formula & symmetry & functional & ω$_{min}$ at cell-doubling q-points (r2SCAN, negative if imaginary) [cm^-1] & r2SCAN wavenumber of the highest optical mode at Γ excluding the non-analytical term [cm^-1] & lowest Γ-point optical phonon frequency (r2SCAN, negative if imaginary) [cm^-1] & highest phonon frequency calculated with r2SCAN [cm^-1] & r²SCAN minimum phonon frequency (negative if imaginary, otherwise set to 0) [cm^-1] \\
\hline
Pb3GeTe4 & P4/mmm & r2SCAN+rVV10, harmonic & -112 & 123 & -113 & 142 & -113 \\